Fe2RuGe [Pmmm] | DFT (r2SCAN) | energy above the convex hull: 98 meV per atom | crystal binding energy relative to isolated atoms: 4.95 eV/atom | DOS(E_F): 0.46 per eV per atom | band value of the electronic specific heat coefficient: 4.36 mJ/(mol K²) | calculated density: 9.26 g/cc
Nb2Rh9Zn [P4/mmm] | DFT (r2SCAN) | energy above the convex hull: 19 meV per atom | crystal binding energy relative to isolated atoms: 5.72 eV/atom | DOS(E_F): 0.69 per eV per atom | band value of the electronic specific heat coefficient: 19.6 mJ/(mol K²) | calculated density: 11.46 g/cc
Mg4NiRh [#97] | DFT (r2SCAN) | energy above the convex hull: 16 meV per atom | crystal binding energy relative to isolated atoms: 3.08 eV/atom | DOS(E_F): 0.38 per eV per atom | band value of the electronic specific heat coefficient: 5.34 mJ/(mol K²) | calculated density: 4.07 g/cc
CoRuP [#62] | DFT (r2SCAN) | energy above the convex hull: 0.0 meV per atom | crystal binding energy relative to isolated atoms: 5.29 eV/atom | DOS(E_F): 0.51 per eV per atom | band value of the electronic specific heat coefficient: 3.63 mJ/(mol K²) | calculated density: 9.11 g/cc